First-principles data

- Np3PuRb4S8 (R-3m): r2SCAN+rVV10 Np–S nearest-neighbor distance 2.83 Å, Pu–S nearest-neighbor distance 2.83 Å, Rb–S nearest-neighbor distance 3.33 Å
- Mg2PdZn5 (I4/mmm): r²SCAN Mg–Pd nearest-neighbor distance 2.75 Å, Mg–Zn nearest-neighbor distance 2.75 Å, distance between nearest zinc atoms 2.75 Å